La3ScO6 (lanthanum scandium oxide) (Cmc21, no. 36)
functional: r²SCAN
r2SCAN band gap before spin-orbit correction: 4.37 eV